Simulation summary

Compound  Space group  System  Functional  Remark  Result
2D heterostructure HfSSe/InSe  -  -  r2SCAN+rVV10  -  binding energy E_b 12.84 meV Å⁻²; interlayer distance 3.476 angstrom; interface dipole potential step 0.044 eV
LaTlSe2  R-3m  -  PBEsol  -  harmonic average of the effective mass of holes over crystal directions 0.318 m_0; Voigt–Reuss–Hill shear modulus 20.90 GPa; E_Hill 53.47 GPa; C11 70.23 GPa; C12 23.21 GPa
kesterite copper zinc germanium sulfide  -  n-type carriers  r2SCAN + spin-orbit coupling  The undoped crystal's own electrons and holes change the coefficient by 10 μV/K or more up to 10¹⁸ per cm³ at 900 K, and the second set's often at heavier doping and lower temperature too. Those values hang on the gap, and on giving electrons and holes the same relaxation time. r2SCAN usually makes a gap too narrow. HSE06 gives these bands a gap of 1.91 eV  maximum PF/τ at room temperature 5.6 ×10¹⁰ W/(m K² s); maximum PF/τ at 600 K 17 ×10¹⁰ W/(m K² s); maximum PF/τ at 900 K 29 ×10¹⁰ W/(m K² s)
Sn5Ge5Si2  No. 156  Ge-site Sb (Sb_{Ge}) (site 1 of 5), on 1 of 15 sublattice sites  LDA  doubtful: it includes the strain energy of another functional's geometry  ΔE_sub 0.53 eV
melt-quenched amorphous Ge31Sb7Se62  -  -  r2SCAN+rVV10  a learned potential made the glass  material density 4.41 g/cm^3
cesium potassium antimonide  No. 225  Sb-site Sn (Sn_{Sb})  HSE06  -  (1+/0) thermodynamic transition level above the valence band edge 0.41 eV; (1+/0) thermodynamic transition level below the conduction band edge 1.36 eV; (0/1−) thermodynamic transition level above the valence band edge 1.13 eV; (0/1−) thermodynamic transition level below the conduction band edge 0.64 eV
In2Ga5N4As3  Cm  -  r²SCAN  -  formation energy from the elements -0.21 eV per atom
a-Co55B30P9Sc6  -  -  r²SCAN  a learned potential made the glass  material density 7.01 g/cm^3